| compound | symmetry | theory | remark | result |
|---|---|---|---|---|
| TaNbP2 | P4/mmm | r2SCAN meta-GGA | - | unit-cell volume 64.56 Å³; number of formula units Z 1 |
| monoclinic GaAl3N3As | Pm | GGA-PBEsol | - | unit-cell volume (8 atoms) 105.2 Å³; volume per atom 13.15 Å³ |
| tetragonal Ti4TaCo3 | P4/mmm | GGA-PBEsol | - | unit-cell volume (Z = 1) 109.7 Å³ |
| tetragonal Ho2Pd3Sb2 | P-4m2 | r2SCAN meta-GGA | - | unit-cell volume 147.2 Å³; number of atoms in the cell 7; volume per atom 21.03 Å³ |
| rhombohedral ZrSi2Nb2N5 | R3m | PET-OMAD-S (machine-learned potential) | - | unit-cell volume (hexagonal axes) 295.2 Å³; number of formula units Z 3; volume per atom 9.840 Å³ |
| orthorhombic Pu2RuOsB8 | Amm2 | GGA-PBEsol | not the ground state | unit-cell volume (Z = 2) 239.0 Å³ |
| tetragonal WSiO4 | I-4m2 | GGA-PBE | - | unit-cell volume 132.0 Å³; number of atoms in the cell 12 |
| monoclinic Ir2Co8Ni | C2/m | r2SCAN meta-GGA | - | unit-cell volume 254.7 Å³; number of formula units Z 2 |
| rhombohedral Sn2TiTe6 | R-3 | r2SCAN+rVV10 | - | unit-cell volume (hexagonal axes) 825.0 Å³; number of formula units Z 3 |
| hexagonal CaNiGa9 | P6_3/mmc | GGA-PBE | - | unit-cell volume (Z = 2) 403.7 Å³ |
| pyrope (Mg3Al2Si3O12) | - | BLYP | - | unit-cell volume (Z = 8) 1579 Å³ |
| tetragonal Sr2HfZrO6 | I4/m | SevenNet-l3i5 (machine-learned potential) | - | unit-cell volume 283.1 Å³; number of atoms in the cell 20 |
| orthorhombic Ti2WCo | Cmmm | EAM (force field) | - | unit-cell volume (Z = 2) 125.3 Å³ |
| orthorhombic Na2PbO2 | P2_12_12_1 | MACE-MPA-0+D3(BJ) (machine-learned potential) | - | unit-cell volume 327.9 Å³; number of formula units Z 4 |
| orthorhombic ZrWMo | Imma | r2SCAN meta-GGA | - | unit-cell volume 220.6 Å³; number of formula units Z 4; volume per atom 18.38 Å³ |
| triclinic Cu5In2Al3O10 | P-1 | r2SCAN meta-GGA | - | unit-cell volume 226.8 Å³; number of formula units Z 1; volume per atom 11.34 Å³ |
| trigonal Hg8S3Se3Te2 | P3m1 | r2SCAN+D3(BJ)-ATM | - | unit-cell volume 467.9 Å³; number of formula units Z 1 |
| orthorhombic CaGd2NiO5 | Immm | GGA-PBEsol | - | unit-cell volume 232.2 Å³; number of atoms in the cell 18 |
| triclinic Pd2Pt2Al3Ge | P1 | GGA-PBEsol | - | unit-cell volume 116.1 Å³; number of formula units Z 1; volume per atom 14.52 Å³ |
| rutile-type ZrO2 | - | rigid-ion Morse (force field) | - | unit-cell volume 76.77 Å³; number of atoms in the cell 6 |
| ZrGa2-type TiAl2 | - | r2SCAN meta-GGA | - | unit-cell volume 188.5 Å³; number of atoms in the cell 12; volume per atom 15.71 Å³ |
| trigonal MnCoNi | P3m1 | GGA-PBEsol | doubtful | unit-cell volume (Z = 1) 30.45 Å³ |
| SrTiN2 | P4/nmm | SevenNet-0 (machine-learned potential) | - | unit-cell volume (8 atoms) 118.2 Å³ |
| orthorhombic Sr3La2As4 | Cmcm | r2SCAN meta-GGA | - | unit-cell volume 1180 Å³; number of atoms in the cell 36; volume per atom 32.79 Å³ |
| hexagonal TiNb3S6 | P6_322 | GGA-PBE | - | unit-cell volume 363.6 Å³; number of atoms in the cell 20 |
| hexagonal ScHf3Zr2 | P-62m | r2SCAN meta-GGA | - | unit-cell volume (6 atoms) 137.5 Å³ |
| tetragonal CdPt4PdSb | P4/mmm | r2SCAN meta-GGA | - | unit-cell volume 122.0 Å³; number of formula units Z 1 |
| trigonal NbMo2 | P-3m1 | r2SCAN meta-GGA | - | unit-cell volume 50.60 Å³; number of formula units Z 1 |
| Hf4B2GeZn | P-6m2 | r2SCAN meta-GGA | - | unit-cell volume 137.0 Å³; number of atoms in the cell 8; volume per atom 17.13 Å³ |
| monoclinic CrTi2O6 | C2/m | r2SCAN+U | - | unit-cell volume (Z = 2) 191.2 Å³ |
| cubic NaLaSn2O6 | Fm-3m | PET-OMat-S (machine-learned potential) | - | unit-cell volume 540.6 Å³; number of atoms in the cell 40; volume per atom 13.52 Å³ |
| Ruddlesden-Popper Sr2SnO4 | I4/mmm | HSE06 hybrid DFT | - | unit-cell volume (Z = 2) 207.8 Å³ |